[optB88-vdW] Ni₇VGe₂ in I4/mmm: mean atomic volume = 13 Å3/atom
[HSE06+D3] CeOCl₂ in P6₃/mmc: mean atomic volume = 20 Å3/atom
[HSE06] ZrGe₂O₆ in C2/c, antimony substitutional on germanium: (+/−) thermodynamic transition level above the valence band edge = 3.52 eV, (+/−) thermodynamic transition level below the conduction band edge = 2.53 eV
[r²SCAN+SOC] SnIn₂ZnP₄ in I4̄2m: intrinsic Seebeck coefficient along the a axis at 600 K = -560 μV K⁻¹, intrinsic Seebeck coefficient along the a axis at 900 K = -332 μV K⁻¹, Seebeck tensor component S_cc at 600 K without doping = -539 μV K⁻¹, Seebeck tensor component S_cc at 900 K without doping = -292 μV K⁻¹
[HSE06] VNiSb₂ in P6₃/mmc: calculated E_gap = 0.0 eV
[r²SCAN+SOC] ZrNb2Mo in P4/mmm: mean atomic volume = 19 Å3/atom
[vdW-DF-cx] rubidium tetrachlorochromate(II) in I4/mmm, (001)-oriented surface, 7.9 Å film: density of states within about 0.2 eV of the Fermi energy = 0.121 states/eV per atom, spin polarisation near the Fermi level = 100 %, maximum local spin moment = 3.656 μB
[r²SCAN] VSr₂H₆ in Fm3̄m: magnetic moment = 0.0 μ_B/atom